Compound & Symmetry & Theory & Remark & Result \\
\hline
ScZrIrAg & F-43m & r2SCAN & - & unit cell volume (16 atoms) 295.0 Å³ \\
CrB-type ScSi & - & LDA & - & unit cell volume 137.5 Å³; number of formula units Z 4 \\
Y$_3$NiAg$_2$ & P4/mmm & r2SCAN & - & unit cell volume (Z = 1) 133.3 Å³ \\
Mg2In2Se5 & P-3m1 & r²SCAN+rVV10 & - & unit cell volume (9 atoms) 229.9 Å³ \\
K2PbRh2O6 & C2/m & r2SCAN & - & unit cell volume (22 atoms) 323.4 Å³ \\
MgCdCu3Sn & P63mc & WC & - & unit cell volume 190.8 Å³; number of formula units Z 2 \\
orthorhombic Ag2SO4 & Fddd & revPBE+D3 & - & unit cell volume 782.9 Å³; number of atoms in the cell 56; volume per atom 13.98 Å³ \\
ordered Se$_2$I$_{0.5}$Br$_{0.5}$ & P1 & rev-vdW-DF2 & - & unit cell volume 349.3 Å³; number of atoms in the cell 12 \\
Nb4W5 & P-3m1 & r2SCAN & - & unit cell volume 150.4 Å³; number of atoms in the cell 9 \\
RbNaO2 & Pmmn & r2SCAN & - & unit cell volume 415.8 Å³; number of atoms in the cell 24 \\
Ni3Ga & I4/mmm & CHGNet 0.3.0 (machine-learned potential) & doubtful: it relaxed to a cell whose proportions differ from the given one's by over 8% & unit cell volume (Z = 2) 91.09 Å³; volume per atom 11.39 Å³ \\
BaNiS$_2$O$_8$ & R-3 & LDA & - & unit cell volume (hexagonal axes, Z = 3) 422.7 Å³ \\
MoPAs & Cmc21 & PET-OMAD-S (machine-learned potential) & - & unit cell volume 185.5 Å³; number of atoms in the cell 12; volume per atom 15.46 Å³ \\
LaF & P4$_2$/mmc & r2SCAN & - & unit cell volume (Z = 2) 95.60 Å³; volume per atom 23.90 Å³ \\
YCuSn & P6$_3$mc & r2SCAN & - & unit cell volume (Z = 2) 129.0 Å³ \\
Cs$_2$TiTe$_3$ & C2/m & PBE & - & unit cell volume (24 atoms) 1171 Å³ \\